Task: estimate the r2SCAN+rVV10 result for wurtzite InAs in P63mc.
Answer: unit-cell volume (4 atoms) 112.5 Å³

Q: What does SevenNet-l3i5 (machine-learned potential) give for tetragonal Sr₃GaNbO₇ in I4mm, no. 107?
A: The unit-cell volume is 340.2 Å³, the number of atoms in the cell is 24 and the volume per atom is 14.17 Å³.

Task: estimate the PBE result for HfWRu2 in Pmmm.
Answer: unit-cell volume 64.49 Å³ and number of formula units Z 1

Task: estimate the r2SCAN+rVV10 result for cubic MgPdTe in F-43m, no. 216.
Answer: unit-cell volume 254.3 Å³, number of atoms in the cell 12 and volume per atom 21.19 Å³

Q: What does r2SCAN give for rhombohedral Mg₃ScN₃ in R-3m, no. 166?
A: The unit-cell volume (hexagonal axes) is 2031 Å³ and the number of formula units Z is 24.

Q: What does r2SCAN+U give for orthorhombic Cs₄InCrCl₈ in Cmmm, no. 65?
A: The unit-cell volume (Z = 2) is 970.5 Å³.

Q: What does r2SCAN give for orthorhombic Ba₂CaF₆ in Immm, no. 71?
A: The unit-cell volume (18 atoms) is 315.9 Å³.

Task: estimate the PBEsol result for orthorhombic Y₂NiSi in Amm2, no. 38.
Answer: unit-cell volume (8 atoms) 165.0 Å³

Q: What does vdW-DF give for monoclinic SrSnTe₂ in Cm, no. 8?
A: The unit-cell volume (8 atoms) is 309.6 Å³.

Q: What does r2SCAN+rVV10 give for Cr2SnTe5 in C2/m?
A: The unit-cell volume is 3544 Å³ and the number of formula units Z is 16.

Task: estimate the rVV10 result for ZrTeH2 in R-3m.
Answer: unit-cell volume (hexagonal axes) 367.0 Å³ and number of formula units Z 6

Q: What does MACE-MPA-0 (machine-learned potential) give for L12 Au₃Ni?
A: The unit-cell volume (Z = 1) is 65.39 Å³.